At the PBEsol level, a (110)-oriented surface of CuNbO3 [C2/m] shows a surface formation energy of 0.54 J/m². At the r²SCAN level, the (101) surface of LaRh2Sn4 [Pnma] (ending in Rh over Sn, half a plane of Sn, half a plane of Sn, Sn, Rh, Rh and Rh) shows a surface formation energy of 1.13 J/m².